When Ta4FeCo (I422, no. 97) is calculated with SevenNet-0 (machine-learned potential), the volume per atom is 15.6 Å3/atom.